First-principles data

| Compound | Space group | Method | Result |
|---|---|---|---|
| PtRhHfLi | #216 | DFT-PBEsol | ρ_calc 13.33 g/cm3; density of states at the Fermi level 0.34 per eV per atom |
| MnNiO₃ | #161 | r²SCAN+U | ρ_calc 5.72 g/cm3; formation energy ΔE_cp relative to the most competing phases 72 meV atom⁻¹ |
| Na2CdO2 | Cc | r²SCAN+U | ρ_calc 4.28 g/cm3; formation energy ΔE_cp relative to the most competing phases 17 meV atom⁻¹ |
| Ru₂DyP₂ | #139 | DFT (r2SCAN) | ρ_calc 9.15 g/cm3; formation energy ΔE_cp relative to the most competing phases -27 meV atom⁻¹; density of states at the Fermi level 0.37 per eV per atom |
| FeSc3O6 | Amm2 | DFT (r2SCAN) | ρ_calc 4.35 g/cm3; cohesive energy (E_coh) 6.61 eV atom⁻¹ |
| PdTh | #63 | DFT (r2SCAN) | ρ_calc 11.38 g/cm3; formation energy ΔE_cp relative to the most competing phases 6 meV atom⁻¹; cohesive energy (E_coh) 5.78 eV atom⁻¹; density of states at the Fermi level 0.76 per eV per atom |
| Ta₂Hf₃Fe₂O₁₃ | #8 | DFT-PBE | ρ_calc 7.42 g/cm3; formation energy ΔE_cp relative to the most competing phases 73 meV atom⁻¹; cohesive energy (E_coh) 7.00 eV atom⁻¹ |
| OsTeS | #198 | vdW-DF3-opt2 | ρ_calc 10.46 g/cm3; formation energy ΔE_cp relative to the most competing phases 75 meV atom⁻¹ |
| Tl2C15F2 | P321 | r²SCAN+rVV10 | ρ_calc 4.47 g/cm3; formation energy ΔE_cp relative to the most competing phases 18 meV atom⁻¹; cohesive energy (E_coh) 6.81 eV atom⁻¹; density of states at the Fermi level 0.01 per eV per atom |
| PtRe₃Hf₉Si | #194 | DFT (LDA) | ρ_calc 15.31 g/cm3; density of states at the Fermi level 0.52 per eV per atom |
| Pt₅Gd | #216 | DFT-PBE | ρ_calc 17.54 g/cm3; formation energy ΔE_cp relative to the most competing phases 84 meV atom⁻¹; cohesive energy (E_coh) 5.84 eV atom⁻¹; density of states at the Fermi level 0.98 per eV per atom |
| Ru₂EuAs₂ | #139 | DFT (r2SCAN) | ρ_calc 8.90 g/cm3; formation energy ΔE_cp relative to the most competing phases -103 meV atom⁻¹; cohesive energy (E_coh) 4.89 eV atom⁻¹; density of states at the Fermi level 0.45 per eV per atom |